Simulation summary

BaNiO3 (Pm-3m)
functional: PBEsol+DMFT
long-time d-shell moment in the paramagnet (maximum over sites): 0.141 μB
largest instantaneous d-shell moment m_inst: 1.249 μB
mass enhancement m*/m: 1.193

CAsF5N2OSe2 (P2_1/c, no. 14)
functional: r2SCAN+rVV10
remark: doubtful
orientationally averaged effective hole mass (harmonic average): 4.965 m₀

Fm-3m Rh2P(111) on R-3m Ba3Nb2O8(0001)
functional: r2SCAN+rVV10 with HSE06 band edges
remark: this method failed a lab check: a barrier's change between two metals on one substrate
n-SBH: 3.03 eV
p-SBH: 3.16 eV

BaMg9Pd3 intermetallic (C2/m, no. 12)
functional: DFT (r2SCAN)
stiffness matrix element C44: 30.8 GPa
stiffness matrix element C55: 10.2 GPa
stiffness matrix element C66: 14.9 GPa
stiffness matrix element C15: -2.2 GPa
stiffness matrix element C25: -6.1 GPa
stiffness matrix element C35: 0.2 GPa

ZnSiAsP (I2_12_12_1, no. 24)
functional: DFT (r2SCAN)
static k value: 11.9

RbTh2(PO4)3 (C2/c)
functional: DFT (r2SCAN)
remark: has imaginary modes
maximum imaginary frequency in the phonon spectrum (given as negative): -19 cm⁻¹
phonon cutoff frequency: 1189 cm⁻¹
maximum longitudinal phonon frequency at the Gamma point: 1189 cm⁻¹

ThSnCl6 (P-31c)
functional: r2SCAN+rVV10
electron DOS mass m_de: 10 m₀
conduction band effective density of states N_c at 300 K: 8.2e+20 cm⁻³
CB1–CB2 separation: 0.00 eV
hole effective mass: 0.85 m₀
hole DOS mass m_dh: 0.82 m₀
effective density of states in the valence band at 300 K: 1.8e+19 cm⁻³

Mg2Rh intermetallic (I4/mmm, no. 139), (001) surface plane
functional: RPA, on RPBE's structures
RPA adsorption energy of CO: -0.37 eV